Simulation summary

We ran DFT-r2SCAN on the rubidium copper uranium sulfide RbCuUS3 in Cmcm and found that its density is 5.29 g/cm³ and its cohesive energy is 4.67 eV/atom.

When K2MnF4 in I4/mmm is calculated with DFT-r2SCAN, the density is 3.04 g/cm³, the energy above competing phases is 1 meV/atom and the cohesive energy is 4.19 eV/atom. Measurements on it find a density of 3 g/cm³ (K2NiF4 type, pycnometry).

When CaMg2F6 in P-31m is calculated with DFT-r2SCAN, the shear modulus is 40 GPa and the Young's modulus is 103 GPa.

When SrCrTeO6 in Cc is calculated with r2SCAN+U, the density is 4.93 g/cm³ and the energy above competing phases is 14 meV/atom.

When hexagonal WC is calculated with DFT-PBE, the lowest optical phonon at the zone centre (negative if imaginary) is 564.6 cm⁻¹.

We ran r2SCAN+rVV10 on the strontium lead telluride Sr3Pb4Te7 in R3 and found that its density is 6.62 g/cm³, its energy above competing phases is 18 meV/atom and its cohesive energy is 3.69 eV/atom.

When the niobium vanadium oxide NbV3O8 in Cmmm is calculated with CHGNet 0.3.0 (machine-learned potential), the lowest optical phonon at the zone centre (negative if imaginary) is -68.74 cm⁻¹.

We ran PET-OMat-S+D3(BJ) (machine-learned potential) on the yttrium scandium aluminum nitride YScAlN3 in P3m1 and found that its lowest optical phonon at the zone centre (negative if imaginary) is 147.1 cm⁻¹.